According to r²SCAN, orthorhombic LiTi2Pt3As3 [Imm2, No. 44] has a mass density of 9.62 g/cc, an E_compound − E_competing phases of -29 meV atom⁻¹ and a cohesive energy Ec of 4.96 eV atom⁻¹.